| Formula | Symmetry | Theory | Remark | Result |
|---|---|---|---|---|
| Ca2Cr2O5 | Pbam | HSE | not the ground state | net moment per formula unit 6.00 μB |
| CdMnSe$_2$ | R3m | PBE0 | not the ground state | total spin moment 5.0 μB/formula unit |
| MnSe$_7$Y$_4$ | Cm | r2SCAN+rVV10 | - | total magnetic moment 0.00 μB per formula unit |
| Co$_2$GaRuSc$_4$ | R$\bar{3}$m | r²SCAN | - | magnetic moment 0.00 μB per formula unit |
| CdCr$_2$S$_4$ thiospinel | - | LDA (VWN) | - | total spin moment 5.99 μB/formula unit |
| Ni$_7$Rh$_2$ | Fmmm | r²SCAN | another spin order may be lower | total spin moment 7.43 μB per formula unit |
| CrCs$_3$F$_6$ | Fm$\bar{3}$m | LDA+U | another spin order may be lower | total spin moment per formula unit 3.0 μB |
| AgCu$_6$O$_8$ | Pmn2$_1$ | r²SCAN | the magnetic order is undecided | magnetic moment per formula unit 1.00 μB |
| AlCo | Pmmn | GGA-PBE | - | total magnetic moment 0.13 μB/formula unit |
| I$_2$Sr | R$\bar{3}$ | r2SCAN+rVV10 | - | magnetic moment per formula unit 0.00 μB |
| PdGa2Se4 | I-42d | r2SCAN+rVV10 | - | total magnetic moment 0.00 μB per formula unit |
| FeNiPt$_2$ | C2/m | GGA-PBEsol | another spin order may be lower | total magnetic moment 4.47 μB/formula unit |
| O$_4$SbSc | Cmmm | r²SCAN | - | net moment 0.00 μB/formula unit |
| NdSb$_4$Ti$_3$ | Fmmm | GGA-PBE | 4f moments left out | total spin moment 0.00 μB/formula unit |
| Li$_4$Nb$_3$O$_{12}$Ta | R3 | r²SCAN | - | net moment per formula unit 0.00 μB |
| LuO$_3$V | Pnma | HSE | - | net magnetic moment 2.0 μB/formula unit |
| HSeY | P$\bar{6}$m2 | r2SCAN+rVV10 | - | net moment per formula unit 0.00 μB |
| PbO-type FeTe | - | PBE+D3(BJ) | other calculations of this phase find no net moment | net magnetic moment per f.u. 2.01 μ_B |
| CdO$_3$Ra$_2$ | Imm2 | r2SCAN+rVV10 | - | magnetic moment 0.00 μB/formula unit |
| HgSrTe$_2$ | Pnnm | r²SCAN | - | total spin moment 0.00 μB per formula unit |
| N$_4$U$_3$Zr | Cmmm | r²SCAN | - | total spin moment per formula unit 5.22 μB |
| EuTl3 | Pm-3m | EV93 | other calculations of this phase find no net moment | total magnetic moment 7.14 μB per formula unit |
| Ni$_{15}$SbZn$_4$ | P4/mmm | r²SCAN | the magnetic order is undecided | total spin moment 0.00 μB/formula unit |
| Nb$_3$O$_7$ | I4/mmm | r²SCAN | the magnetic order is undecided | net magnetic moment 0.35 μB per formula unit |
| O$_3$RuSr | Imma | r²SCAN | - | magnetic moment 2.0 μB/formula unit |
| CsS$_8$W$_4$ | P$\bar{6}$m2 | r2SCAN+rVV10 | - | total magnetic moment 0.00 μB/formula unit |
| TlCu15Zn8Sn8S32 | P-4 | r2SCANh | - | magnetic moment 0.00 μB per formula unit |
| Cs$_3$O$_{16}$Ti$_8$ | Cm | r²SCAN | the magnetic order is undecided | net magnetic moment 1.00 μB per formula unit |
| Gd$_2$O$_7$Si$_2$ | C2/m | HSE | other calculations of this phase find no net moment | total spin moment per formula unit 14.00 μB |
| MoAu3 | I4/mmm | r²SCAN | doubtful; another spin order may be lower | total magnetic moment 2.53 μB per formula unit |
| LiCaBi | P63/mmc | r²SCAN | - | magnetic moment 0.00 μB/formula unit |
| MoCrS6 | Fm-3m | LDA | another spin order may be lower | magnetic moment per formula unit 0.85 μB |